| Crystal | Space group | Case | experiment | Theory | Remark | Result |
|---|---|---|---|---|---|---|
| Cr2Rh3Pt4 | C2/m | - | - | DFT (r2SCAN) | - | mean Bader charge on chromium atoms 1.12 e; mean Bader charge on rhodium atoms -0.08 e; mean Bader charge on platinum atoms -0.50 e |
| In4N3P | P3m1 | - | - | DFT (r2SCAN) | - | lowest zone-centre optic mode frequency (negative when imaginary) 45.24 cm⁻¹ |
| Tb2RhAl3 | P63/mmc, No. 194 | (21-30)-oriented surface | - | DFT (r2SCAN) | - | surface formation energy 1.41 J/m² |
| beta-TaON | P21/c | at 600 K | - | DFT (r2SCAN) | - | lattice thermal conductivity κ_L 11 W/(m K); lattice thermal conductivity κ_l in the absence of isotopic disorder 11 W/(m K); lattice contribution to the thermal conductivity with 100 nm grains 7.8 W/(m K); thermal diffusivity due to phonons 3.1 mm²/s; constant-volume heat capacity 3.51 MJ/(m³ K); heat-capacity-weighted anharmonic linewidth-to-frequency ratio in percent 2.1 |
| CdSnO3 | R3c, No. 161 | - | CdSnO3 (phase not stated): bulk modulus 185 GPa | DFT (PBEsol) | - | bulk modulus K 164 GPa |
| ZnGe(PO4)2 | C2/m | - | - | r²SCAN+rVV10 | - | net magnetic moment μ 0.00 Bohr magnetons per atom |
| Zr2InN | P63/mmc | - | - | DFT (r2SCAN) | - | clean-limit London penetration depth (r2SCAN, with any spin-orbit correction) 63 nm; clean-limit coherence length (r2SCAN, with any SOC correction) 963 nm; product λ⟨ω²⟩ of EPC constant and mean square phonon frequency in r2SCAN, with any SOC correction 359 meV²; logarithmic average phonon frequency ω_log in r2SCAN, including any spin-orbit correction 21.0 meV; superconducting thermodynamic critical field B_c at T = 0 K 4 mT |
| SrRuTeO6 | P312, No. 149 | -1.6% uniaxial strain along [0001] | - | DFT (LDA) | - | calculated bandgap energy 0.00 eV |
| a-Zn27.3Al9.5W4.3Mg2.2O56.7 | - | - | - | r²SCAN+rVV10 | a learned potential made the glass; this method failed its lab check; its conductivities tend to be low | diffuson thermal conductivity (Allen-Feldman) at 300 K 0.734 W/(m K); thermal diffusivity (300 K) 0.284 mm²/s |
| MnNiP | Pnma | - | - | DFT (r2SCAN) | - | Mn 3d projected DOS at the Fermi level (states/eV per Mn atom) 0.46; Ni 3d projected DOS at the Fermi level (states/eV per Ni atom) 0.44; P 3p projected DOS at the Fermi level (states/eV per P atom) 0.27 |
| Hf2Zn2Ga | C2/m | - | - | DFT (r2SCAN) | - | NN Zn–Ga separation 2.43 Å; NN Hf–Zn separation 2.74 Å |
| AgNiFeF6 | P-31c, No. 163 | - | - | r²SCAN+U | - | shear modulus G 17.6 GPa; elastic modulus 47.8 GPa; Poisson's coefficient ν 0.36; crystallographic density D_x 4.55 g/cm³; bulk modulus of elasticity 47.7 GPa; universal anisotropy 1.3 |